Calculated properties

1. SrNi(SeO4)2 (R-3, no. 148): r2SCAN+U shifted to the HSE06 gap energy at which direct absorption first reaches 1 per micrometre 5.74 eV, computed energy difference ΔE (absorption onset minus band gap) 0.68 eV, energy at which direct absorption first reaches 10 per micrometre 6.05 eV, direct absorption coefficient at 589 nm 0.00 per μm, photovoltaic efficiency limit of a 0.5 μm film from direct optical transitions 0.0 %
2. Zn3(PO4)2·8H2O (C2/m): r2SCAN+rVV10 shifted to the HSE06 gap energy at which direct absorption first reaches 1 per micrometre 7.30 eV, computed energy difference ΔE (absorption onset minus band gap) 1.11 eV, energy at which direct absorption first reaches 10 per micrometre 8.28 eV, direct absorption coefficient at 589 nm 0.00 per μm, photovoltaic efficiency limit of a 0.5 μm film from direct optical transitions 0.0 %
3. C8H10Li4O13 (C2221): r2SCAN+rVV10 shifted to the HSE06 gap energy at which direct absorption first reaches 1 per micrometre 6.44 eV, computed energy difference ΔE (absorption onset minus band gap) 0.14 eV, energy at which direct absorption first reaches 10 per micrometre 6.91 eV, direct absorption coefficient at 589 nm 0.00 per μm, photovoltaic efficiency limit of a 0.5 μm film from direct optical transitions 0.0 %
4. K2ReBr6 (C2/m, no. 12): r2SCAN+rVV10 shifted to the HSE06 gap energy at which direct absorption first reaches 1 per micrometre 3.02 eV, computed energy difference ΔE (absorption onset minus band gap) 0.37 eV, energy at which direct absorption first reaches 10 per micrometre 3.08 eV, direct absorption coefficient at 589 nm 0.00 per μm, photovoltaic efficiency limit of a 0.5 μm film from direct optical transitions 3.3 %